kuznetsovite (Hg₃(AsO₄)Cl) / r²SCAN / arsenic electric field gradient (V_zz): -5.06 ×10²¹ V/m² / electric field gradient asymmetry η at the arsenic nucleus: 0.00 / modulus of the arsenic nuclear quadrupole coupling e²Qq/h: 38.1 MHz / highest NQR transition frequency for As: 19.0 MHz / chlorine electric field gradient (V_zz): -2.22 ×10²¹ V/m² / electric field gradient asymmetry η at the chlorine nucleus: 0.00
ScPd₆In (space group P4/mmm) / r²SCAN / abs. cross section per particle volume (small sphere in water, 400–700 nm): 12 μm²/μm³ / abs. cross section per particle volume (small sphere in water, 700–1350 nm): 5.2 μm²/μm³
Ruddlesden-Popper Sr2TiO4 (space group I4/mmm), (001) surface, ending in O over Sr / r²SCAN / direction-averaged surface stress (tensile positive): 1.4 N/m
Co₂PtCu₂ (space group P4/mmm) / r²SCAN / ρ: 12.05 g cm⁻³ / energy relative to competing phases: 35 meV per atom / E_coh: 4.67 eV/atom / DOS at E_F: 0.56 per eV per atom
Ba3ZnO (space group Pm-3m) / r²SCAN / elastic shear modulus: 15 GPa / Young's modulus E: 38 GPa
cytosine monohydrate (C4H7N3O2) (space group P21/c) / r2SCAN+D3(BJ) / heat of formation: -0.3 eV/atom
KLuBeS₃ (space group Cmcm) / r²SCAN / mean K Bader volume: 21.3 Å³ / mean Lu Bader volume: 13.3 Å³ / mean Be Bader volume: 2.2 Å³ / mean S Bader volume: 33.0 Å³
Mg₄InGa (space group C2/m) / r²SCAN / spectral width of the hyperbolic regime: 0.00 eV / average interband dielectric loss factor ε″ over the 800–2500 nm band: 51